Simulation summary

hexagonal Al2Ni3Ca in P6/mmm (at a pressure of 8 GPa) was studied in DFT-r2SCAN, where its unit-cell edge length a equals 5.115 angstrom, its c-axis lattice parameter equals 3.707 angstrom, its D_calc equals 5.341 g/cm³, its average nearest-neighbor distance equals 2.467 angstrom, its smallest first-neighbour distance of nickel equals 2.370 angstrom and its largest Ni–ligand distance in the first coordination shell equals 2.557 angstrom. VOF3 in Cmc21 was studied in mBEEF, where its theoretical E_g (direct) equals 4.017 eV. AuPS4 in P-1 was studied in r2SCAN + SOC (remark: The undoped crystal's own electrons and holes change the coefficient by 10 μV/K or more up to 10¹⁸ per cm³ at 900 K, and the second set's often at heavier doping and lower temperature too. Those values hang on the gap, and on giving electrons and holes the same relaxation time. r2SCAN usually makes a gap too narrow. HSE06 gives these bands a gap of 1.90 eV), where its Seebeck coefficient S (undoped, DOS scattering, 600 K) equals -61 uV/K and its Seebeck coefficient S (undoped, DOS scattering, 900 K) equals 54 uV/K. Within DFT-r2SCAN, tetragonal Al4NiSrSi2 in P4/mmm is found to have a formation energy per atom of -0.4 eV per atom. tetragonal MnSr4As4 in P42/nmc was studied in DFT-HSE06, where its theoretical spin-resolved band gap (one channel) equals 2.07 eV. monoclinic InBa8Ge2 in C2/m was studied in DFT-r2SCAN, where its bulk modulus equals 16 GPa. Within DFT-r2SCAN, tetragonal CoLi5N2Br in P4/mmm is found to have a spacing between the uppermost valence band and the next one of like spin of 0.00 eV. Within DFT-r2SCAN, stannite HgCu2GeS4 in I-42m is found to have an implicit (volume expansion) part of the temperature derivative of the energy gap at 300 K of -0.15 meV/K, an implicit (lattice dilation) part of the zero-point bandgap correction of -23 meV and a thermal expansion contribution to the band gap renormalization at 300 K (including zero-point expansion) of -56 meV.